Computed values

Ba7Zr(BO3)6 (space group #148) by r2SCAN → me* (∥ ab) 4.7 m₀, effective electron mass in the c direction 4.1 m₀
Sn2SF2 (space group C2/m) by r2SCAN+rVV10 → me* along b 0.37 m₀, effective electron mass at 5° to the a* axis 0.50 m₀, electron effective mass along a direction 5° from [001] 1.2 m₀
CaMn2O4 (space group #70) by r2SCAN+U → electron effective mass along the a axis 0.67 m₀, me* along b 1.1 m₀, effective electron mass in the c direction 8.9 m₀
NaAcI4 (space group #12) by r2SCAN+rVV10 → me* along b 0.39 m₀, electron effective mass along the a axis 1.5 m₀